* FeSeO4 (Cmcm): r2SCAN+U net magnetic moment 0.00 μB/formula unit
* Li2VSe2 (Fmm2): DFT-r2SCAN (remark: another spin order may be lower) net magnetic moment 3.0 μB/formula unit
* PtMn (R-3m): LDA (VWN) (remark: not the ground state) net magnetic moment 3.79 μB/formula unit
* Zr2AlB2 (P-6m2): DFT-r2SCAN net magnetic moment 0.00 μB/formula unit
* Li2AgO2 (Immm): DFT-r2SCAN net magnetic moment 0.00 μB/formula unit
* La2CdO2Se2 (P4_2/nmc): DFT-PBE net magnetic moment 0.00 μB/formula unit
* PdGeO4 (P2/m): DFT-r2SCAN net magnetic moment 0.00 μB/formula unit
* Ba3Ti2Te6 (I4/mmm): PBEsol+SOC (remark: another spin order may be lower) net magnetic moment 1.45 μB/formula unit
* YbScIr4 (F-43m): DFT-r2SCAN net magnetic moment 0.32 μB/formula unit
* Ge2Se3 (C2): r2SCAN+rVV10 net magnetic moment 0.00 μB/formula unit
* NiC2N2S2 (C2/m): BEEF-vdW (remark: other calculations of this phase find no net moment) net magnetic moment 2.00 μB/formula unit
* Cr3Si (Fm-3m): DFT-r2SCAN (remark: doubtful; another spin order may be lower) net magnetic moment 2.0 μB/formula unit
* brownmillerite Ca2MnGaO5 (Ima2): r2SCAN+U net magnetic moment 4.00 μB/formula unit
* TlLuMg3S5 (P2/m): r2SCAN+rVV10 net magnetic moment 0.00 μB/formula unit
* Sr(OH)F·H2O (Cm): r2SCAN+rVV10 net magnetic moment 0.00 μB/formula unit
* (C2H6SBr)2(TeBr6) (P21/c): r2SCAN+D4 net magnetic moment 0.00 μB/formula unit